## Ba2TiSnO6 [#25]
rigid-ion Morse (force field) results
remark: doubtful
unit cell volume: 134.4 Å³
number of formula units Z: 1